First-principles data

Rh6IrAl (space group #123) by DFT-r2SCAN → worst-axis ρ_0λ 14.3 ×10⁻¹⁶ Ω m²
CaGa2As2 (space group #194), Ca-site vacancy (V_Ca), in the growth that favours it most by r²SCAN with HSE06 band edges (remark: further charges may be stable) → formation energy for E_F in the middle of the band gap -0.28 eV
CsRbSrS2O8 (space group R3m) by HSE06+BSE → E_B of the lowest-lying direct exciton 1.103 eV, refractive index at 589 nm including excitonic effects 1.689
LaPd2In (space group #194) by DFT-r2SCAN → Drude plasma energy 4.8 eV, rms electron speed at E_F 0.62 ×10⁶ m/s, density of states at the Fermi level for both spins 0.50 per eV per atom, electron-phonon interaction constant λ_el-ph 0.39, transport e-ph coupling strength (λ_tr) 0.40, phonon energy at which the cumulative transport electron-phonon coupling reaches half its total 9.7 meV